DFT results

MgInAlSe4 (space group I-4, No. 82) | PET-OMat-S (machine-learned potential) | shear modulus (Hill average) 15.72 GPa | Young's modulus (Hill average) 39.86 GPa | elastic constant C11 42.15 GPa | elastic constant C12 17.23 GPa | elastic constant C13 24.74 GPa | elastic constant C33 40.57 GPa
LaAu2ZnGe (space group I-4m2, No. 119) | PET-OMat-S (machine-learned potential) | shear modulus (Hill average) 14.21 GPa | Young's modulus (Hill average) 40.44 GPa | elastic constant C11 114.9 GPa | elastic constant C12 63.75 GPa | elastic constant C13 84.71 GPa | elastic constant C33 93.08 GPa
NiPt2Ag5 (space group Cmmm, No. 65) | EAM (force field) | shear modulus (Hill average) 44.32 GPa | Young's modulus (Hill average) 120.4 GPa | highest zone-centre vibration of the computed cell 203.5 cm⁻¹ | energy of mixing from Pt3Ag5 and Ni3Ag5 in the Cmmm structure 19.70 meV/atom | Poisson's ratio (Hill average) 0.359 | longitudinal speed of sound in a polycrystal 3.885 km/s
InSb2S4F (space group C2/m) | SevenNet-0+D3(BJ) (machine-learned potential) | shear modulus (Hill average) 16.92 GPa | Young's modulus (Hill average) 44.30 GPa | Poisson's ratio (Hill average) 0.309
Sr3PbH2 (space group Cmcm), on the lattice of Ca3PbH2 | PBEsol | shear modulus (Hill average) 20.31 GPa | Young's modulus (Hill average) 54.58 GPa | Poisson's ratio (Hill average) 0.344 | longitudinal speed of sound in a polycrystal 3.758 km/s | transverse speed of sound in a polycrystal 1.833 km/s | elastic Debye temperature 220.1 K
Zr2VTiSi4 (space group Pm, No. 6) | MACE-MPA-0 (machine-learned potential) | shear modulus (Hill average) 87.27 GPa | Young's modulus (Hill average) 216.9 GPa | Poisson's ratio (Hill average) 0.243 | longitudinal speed of sound in a polycrystal 7.076 km/s | transverse speed of sound in a polycrystal 4.125 km/s | elastic Debye temperature 541.4 K
MgCdZn3SSe4 (space group Cm) | CAM-B3LYP | shear modulus (Hill average) 27.18 GPa | Young's modulus (Hill average) 71.01 GPa | highest zone-centre vibration of the computed cell 317.6 cm⁻¹ | Poisson's ratio (Hill average) 0.306 | longitudinal speed of sound in a polycrystal 4.564 km/s | transverse speed of sound in a polycrystal 2.412 km/s
CaZnO2 (space group Pnma, No. 62) | rigid-ion Morse (force field) | shear modulus (Hill average) 65.46 GPa | Young's modulus (Hill average) 166.9 GPa | highest zone-centre vibration of the computed cell 723.9 cm⁻¹ | Poisson's ratio (Hill average) 0.275 | longitudinal speed of sound in a polycrystal 6.550 km/s | transverse speed of sound in a polycrystal 3.649 km/s
TaCo2Cu (space group Fm-3m) | MACE-MPA-0 (machine-learned potential) | shear modulus (Hill average) 45.90 GPa | Young's modulus (Hill average) 128.2 GPa | Poisson's ratio (Hill average) 0.396
AgInSnTe4 (space group I-4, No. 82) | MACE-MPA-0+D3(BJ) (machine-learned potential) | shear modulus (Hill average) 11.49 GPa | Young's modulus (Hill average) 30.48 GPa | elastic constant C11 35.45 GPa | elastic constant C12 25.37 GPa | elastic constant C13 25.42 GPa | elastic constant C33 39.45 GPa
Cr4BC (space group P4/mbm, No. 127) | PET-OMat-S (machine-learned potential) | shear modulus (Hill average) 172.3 GPa | Young's modulus (Hill average) 430.9 GPa | elastic constant C11 543.0 GPa | elastic constant C12 158.6 GPa | elastic constant C13 176.5 GPa | elastic constant C33 485.8 GPa
CsKLiSb (space group P21/m) | AM05 | shear modulus (Hill average) 7.24 GPa | Young's modulus (Hill average) 18.37 GPa | Poisson's ratio (Hill average) 0.269 | longitudinal speed of sound in a polycrystal 2.667 km/s | transverse speed of sound in a polycrystal 1.499 km/s
B2 ScRu | PET-OMAD-S (machine-learned potential) | shear modulus (Hill average) 48.82 GPa | Young's modulus (Hill average) 131.3 GPa | highest zone-centre vibration of the computed cell 247.7 cm⁻¹ | Poisson's ratio (Hill average) 0.345 | longitudinal speed of sound in a polycrystal 5.188 km/s | transverse speed of sound in a polycrystal 2.525 km/s; vs experiment: Young's modulus 155 GPa (B2)
Co2Cu (space group I4/mmm) | SevenNet-0 (machine-learned potential) (remark: doubtful: it relaxed to a cell whose proportions differ from the given one's by over 8%) | shear modulus (Hill average) 57.44 GPa | Young's modulus (Hill average) 159.3 GPa | elastic constant C11 346.5 GPa | elastic constant C12 156.2 GPa | elastic constant C13 201.4 GPa | elastic constant C33 304.4 GPa
Al3In3N3P2As (space group P1, No. 1) | PET-OMat-S (machine-learned potential) | shear modulus (Hill average) 41.81 GPa | Young's modulus (Hill average) 106.4 GPa | Poisson's ratio (Hill average) 0.272 | Vickers hardness (empirical estimate) 6.314 GPa | longitudinal speed of sound in a polycrystal 5.348 km/s | transverse speed of sound in a polycrystal 2.991 km/s
Nb3W2Mo4 (space group P-3m1) | MACE-MPA-0 (machine-learned potential) | shear modulus (Hill average) 109.0 GPa | Young's modulus (Hill average) 292.2 GPa | elastic constant C11 446.4 GPa | elastic constant C12 223.5 GPa | elastic constant C13 252.2 GPa | elastic constant C33 400.4 GPa
Sc2Pt10SbAs (space group I4/mmm, No. 139) | MACE-MPA-0 (machine-learned potential) | shear modulus (Hill average) 59.20 GPa | Young's modulus (Hill average) 159.5 GPa | highest zone-centre vibration of the computed cell 242.6 cm⁻¹ | energy of mixing from ScPt5Sb and ScPt5As in the P4/mmm structure 17.96 meV/atom | Poisson's ratio (Hill average) 0.347 | longitudinal speed of sound in a polycrystal 4.046 km/s
CsPd2H (space group Fd-3m, No. 227) | optB88-vdW | shear modulus (Hill average) 18.20 GPa | Young's modulus (Hill average) 49.47 GPa | elastic constant C11 76.76 GPa | elastic constant C12 49.40 GPa | elastic constant C44 22.03 GPa
YSeF (space group C2/m) | rev-vdW-DF2 | shear modulus (Hill average) 21.18 GPa | Young's modulus (Hill average) 57.18 GPa | Poisson's ratio (Hill average) 0.350 | hole mass (harmonic mean over directions) 0.828 m_e
YSc3Pd4 (space group P4/mmm) | SevenNet-0 (machine-learned potential) | shear modulus (Hill average) 13.42 GPa | Young's modulus (Hill average) 38.58 GPa | elastic constant C11 124.4 GPa | elastic constant C12 83.14 GPa | elastic constant C13 98.89 GPa | elastic constant C33 120.7 GPa
BaRaSr4S6 (space group C2/m, No. 12) | PET-MAD-S 1.6 (machine-learned potential) | shear modulus (Hill average) 30.64 GPa | Young's modulus (Hill average) 76.67 GPa | highest zone-centre vibration of the computed cell 267.6 cm⁻¹ | energy of mixing from RaSr2S3 and BaSr2S3 in the P-3m1 structure -2.440 meV/atom | Poisson's ratio (Hill average) 0.251 | longitudinal speed of sound in a polycrystal 4.682 km/s
cadmium telluride (CdTe) (space group P6_422, No. 181) | SevenNet-l3i5 (machine-learned potential) | shear modulus (Hill average) 12.67 GPa | Young's modulus (Hill average) 34.45 GPa | elastic constant C11 54.68 GPa | elastic constant C12 29.67 GPa | elastic constant C13 34.93 GPa | elastic constant C33 62.14 GPa; vs experiment: CdTe (F-43m): shear modulus 14.2 GPa, Young's modulus 37.3 GPa
PtAu4Cu3 (space group Pmmm, No. 47), keeping the NiAu4Cu3 lattice | PET-OMat-S (machine-learned potential) | shear modulus (Hill average) 28.20 GPa | Young's modulus (Hill average) 80.62 GPa | Poisson's ratio (Hill average) 0.430 | longitudinal speed of sound in a polycrystal 3.716 km/s | transverse speed of sound in a polycrystal 1.305 km/s | elastic Debye temperature 180.2 K
W2Pt2AlCu (space group P4mm, No. 99), 1/1 SL | MACE-MPA-0 (machine-learned potential) | shear modulus (Hill average) 59.11 GPa | Young's modulus (Hill average) 160.8 GPa | highest zone-centre vibration of the computed cell 259.0 cm⁻¹ | Poisson's ratio (Hill average) 0.360 | longitudinal speed of sound in a polycrystal 4.122 km/s | transverse speed of sound in a polycrystal 1.927 km/s
Ba6ZrO8 (space group Fm-3m, No. 225) | PBEsol | shear modulus (Hill average) 41.94 GPa | Young's modulus (Hill average) 107.4 GPa | elastic constant C11 141.1 GPa | elastic constant C12 51.83 GPa | elastic constant C44 40.22 GPa | Poisson's ratio (Hill average) 0.281
skippenite (Bi2Se2Te) (space group R-3m) | GFN1-xTB (tight binding) | shear modulus (Hill average) 14.71 GPa | Young's modulus (Hill average) 39.04 GPa | energy relative to the Pm structure -5.39 meV/atom | Poisson's ratio (Hill average) 0.327
W3Mo3Pt2 (space group P-4m2) | PET-OMat-S (machine-learned potential) | shear modulus (Hill average) 94.43 GPa | Young's modulus (Hill average) 252.8 GPa | elastic constant C11 318.0 GPa | elastic constant C12 231.8 GPa | elastic constant C13 232.0 GPa | elastic constant C33 319.5 GPa
Sr2CoZnO2Se2 (space group P3m1, No. 156) | CHGNet 0.3.0+D3(BJ) (machine-learned potential) (remark: not the ground state) | shear modulus (Hill average) 16.80 GPa | Young's modulus (Hill average) 45.83 GPa | elastic constant C11 77.74 GPa | elastic constant C12 48.42 GPa | elastic constant C13 47.37 GPa | elastic constant C33 65.15 GPa
AgCuAl4 (space group P3m1, No. 156) | EAM (force field) | shear modulus (Hill average) 32.30 GPa | Young's modulus (Hill average) 87.05 GPa | elastic constant C11 149.1 GPa | elastic constant C12 78.18 GPa | elastic constant C13 68.31 GPa | elastic constant C33 132.6 GPa
MgZnGeSe2S2 (space group C2, No. 5) | SevenNet-l3i5 (machine-learned potential) | shear modulus (Hill average) 17.76 GPa | Young's modulus (Hill average) 45.63 GPa | highest zone-centre vibration of the computed cell 337.2 cm⁻¹ | energy of mixing from MgZnGeS4 and MgZnGeSe4 in the I-4 structure 6.827 meV/atom | Poisson's ratio (Hill average) 0.284 | longitudinal speed of sound in a polycrystal 3.950 km/s
WTa2Pt (space group P4/mmm, No. 123) | EAM (force field) (remark: doubtful: it relaxed to a cell whose proportions differ from the given one's by over 8%) | shear modulus (Hill average) 70.52 GPa | Young's modulus (Hill average) 190.0 GPa | elastic constant C11 334.3 GPa | elastic constant C12 131.2 GPa | elastic constant C13 170.1 GPa | elastic constant C33 254.1 GPa
YAl (space group Pm-3m) | PET-OMAD-S (machine-learned potential) | shear modulus (Hill average) 36.26 GPa | Young's modulus (Hill average) 90.68 GPa | elastic constant C11 80.51 GPa | elastic constant C12 50.60 GPa | elastic constant C44 64.63 GPa | Poisson's ratio (Hill average) 0.251